Computed values

We ran DFT-r2SCAN on FrWCl7 [P-1] and found that its conventional cell volume (72 atoms) is 2280 Å³.

We ran DFT-r2SCAN on La2Mg4PdAg [Amm2] and found that its conventional cell volume is 393.1 Å³ and its number of formula units Z is 2.